Computed values

PbLa3Te4 (Pm-3m) / DFT-PBEsol (remark: doubtful) / energy of mixing ΔE_mix (reference states: LaTe and PbTe, both in space group Fm-3m): 35.02 meV atom⁻¹